Simulation summary

Compound	Space group	Method	Remark	Result
monoclinic Hf2TeSeH2Br2	Pm	r²SCAN+D3(BJ)	-	cell volume 158.5 Å³; number of formula units Z 1
CaAl2La	Fm-3m	r²SCAN+D4	-	cell volume 421.7 Å³; number of formula units Z 4; volume per atom 26.36 Å³
orthorhombic LiFeHf2O6	Amm2	CHGNet 0.3.0 (machine-learned potential)	not the ground state	cell volume (20 atoms) 277.7 Å³
monoclinic Ni2Bi3Te	C2/m	r²SCAN	-	cell volume (24 atoms) 579.4 Å³
orthorhombic MgZnGe4O10	Amm2	SevenNet-l3i5 (machine-learned potential)	-	cell volume 356.1 Å³; number of formula units Z 2
hexagonal YMgAg	P-62m	r²SCAN	-	cell volume (Z = 3) 210.7 Å³; volume per atom 23.41 Å³
CsCl-type FeCo	-	r²SCAN	-	cell volume (2 atoms) 22.86 Å³
BaPdS2	Cmcm	r²SCAN+rVV10	-	cell volume (16 atoms) 405.3 Å³
hexagonal VNbC2	P-6	PET-OMat-S (machine-learned potential)	-	cell volume 133.4 Å³; number of formula units Z 3
monoclinic MgCdS2	Cm	AM05	-	cell volume 381.9 Å³; number of atoms in the cell 16
Mg3CdS4	Pmn21	r²SCAN	-	cell volume 373.1 Å³; number of atoms in the cell 16
tetragonal Co2PtGa3	P4/mmm	PBEsol	-	cell volume (Z = 1) 75.13 Å³; volume per atom 12.52 Å³
CsCuCdTe2	I-4m2	r²SCAN	-	cell volume (10 atoms) 325.3 Å³; volume per atom 32.53 Å³
monoclinic PtPdTe4	P2/m	PBE+D3(BJ)	-	cell volume (6 atoms) 144.4 Å³
orthorhombic NaTe	Pbam	PBEsol	-	cell volume (8 atoms) 221.6 Å³
Al3VO7	R3m	PBEsol	-	cell volume (hexagonal axes) 363.0 Å³; number of formula units Z 3
orthorhombic V3W3Cr2	Immm	PBEsol	-	cell volume (Z = 2) 216.7 Å³
hexagonal MgZnO2	P-6m2	PBEsol	-	cell volume 44.76 Å³; number of formula units Z 1
tetragonal Ca2ScO3F	P4/nmm	HSE06	-	cell volume (14 atoms) 194.4 Å³; volume per atom 13.89 Å³
orthorhombic Al2PAs	Pmn2_1	r²SCAN+rVV10	-	cell volume 172.1 Å³; number of formula units Z 2
InGa4Sb5	Imm2	PBEsol	-	cell volume 594.5 Å³; number of formula units Z 2; volume per atom 29.73 Å³
tetragonal Tb2W2Si2C	I4/mmm	r²SCAN	-	cell volume (14 atoms) 252.8 Å³
triclinic Cu16NiGa15Se24S8	P1	r²SCAN	-	cell volume 1335 Å³; number of formula units Z 1
MgAl2ZrO6	P4/mmm	r²SCAN	-	cell volume (Z = 1) 94.86 Å³
orthorhombic PdPtCuAl	Fmmm	optB88-vdW	-	cell volume 449.3 Å³; number of atoms in the cell 32; volume per atom 14.04 Å³
Cs2Hg5Cl12	C2/m	r²SCAN+rVV10	-	cell volume (Z = 2) 1106 Å³
ScTi3O4	Cmmm	PBEsol	-	cell volume (16 atoms) 155.9 Å³; volume per atom 9.741 Å³
tetragonal Hf2OCl5	I4/mmm	PET-OMat-S (machine-learned potential)	-	cell volume 443.9 Å³; number of formula units Z 2
monoclinic RbLaMnWO6	P2_1	r²SCAN+U	-	cell volume (20 atoms) 266.8 Å³; volume per atom 13.34 Å³
monoclinic ScAl2B5N8	Cm	PET-OMat-S (machine-learned potential)	-	cell volume (32 atoms) 256.8 Å³
TiAg2Al	P4/mmm	EAM (force field)	doubtful: it relaxed to a cell whose proportions differ from the given one's by over 8%	cell volume 68.97 Å³; number of formula units Z 1
triclinic C15H9BrMnN3O3	P-1	r²SCAN+rVV10	-	cell volume 724.5 Å³; number of atoms in the cell 64; volume per atom 11.32 Å³